Compound & Space group & Method & Cell volume (Z = 1) [Å³] \\
\hline
V$_{5}$CoPt$_{4}$ & P4/mmm & GGA-PBEsol & 133.0 \\